| crystal | symmetry | functional | result |
|---|---|---|---|
| Im-3m Ta(110) on I4/mmm VNi3(112) | - | r²SCAN+rVV10 | work of separation 5.32 J/m²; shortest distance across 2.40 Å; contact potential -0.228 eV |
| monoclinic Pt3S2Se4 | Cm | rVV10 | density of states within about 0.4 eV of the Fermi level 0.244 states/eV per atom; shear modulus (Hill average) 32.04 GPa; Young's modulus (Hill average) 79.76 GPa; Poisson's ratio (Hill average) 0.245 |